Calculated properties

Calculations on Sr7H12Br2 (P-6) with r2SCAN yield a r.m.s. amplitude of thermal vibration of Sr along the c-axis at T = 298 K of 0.094 Å, a square root of the mean-square displacement (MSD) of Sr along an axis normal to c at 298 K of 0.098 Å, a r.m.s. amplitude of thermal vibration of H along the c-axis at T = 298 K of 0.165 Å, a square root of the mean-square displacement (MSD) of H along an axis normal to c at 298 K of 0.164 Å, a r.m.s. amplitude of thermal vibration of Br along the c-axis at T = 298 K of 0.099 Å and a square root of the mean-square displacement (MSD) of Br along an axis normal to c at 298 K of 0.110 Å.
Calculations on Mg2CoIr5B2 (P4/mbm) with r2SCAN yield a r.m.s. amplitude of thermal vibration of B along the c-axis at T = 298 K of 0.063 Å and a square root of the mean-square displacement (MSD) of B along an axis normal to c at 298 K of 0.077 Å.